Task: estimate the DFT (r2SCAN) result for Li2SnI4 [P1, #1] (P1 configuration, 38% heteroatomic pairs) (remark: doubtful: it includes the strain energy of another functional's geometry).
Answer: total-energy difference E − E(ordered C2/m) 2.066 meV/atom